Calculated properties

We ran r²SCAN+rVV10 on CuI3 (space group P-1) and found that its mean Bader charge (Cu) is 0.53 e and its mean Bader charge (I) is -0.18 e. We ran DFT-HSE06 on orthorhombic AlN$_4$Zr$_6$ (space group #63) and found that its computed band gap is 0.0 eV. We ran r²SCAN+D3(BJ) on monoclinic Br$_4$Cl$_2$InLu (space group #5) and found that its formation energy is -1.8 eV per atom. We ran r²SCAN+U on trigonal FeO$_6$PdSb (space group #163) and found that its Neel temperature is 45 K, its mean field temperature is 61 K, its Curie Weiss temperature is -79 K, its magnon bandwidth is 7.1 meV, its fastest magnon speed is 4.7 km/s and its slowest magnon speed is 3.3 km/s.